- HfTi2CrC4 (No. 12): WC (remark: another spin order may be lower) total spin moment per formula unit 1.47 μB
- Fe4Pt3Co (No. 2): HSE (remark: another spin order may be lower) total spin moment per formula unit 16.08 μB
- MnVS3 (No. 11): r²SCAN total spin moment per formula unit 0.00 μB
- Cu3Hg(OH)6Cl2 (R-3m): r2SCAN+rVV10 total spin moment per formula unit 0.00 μB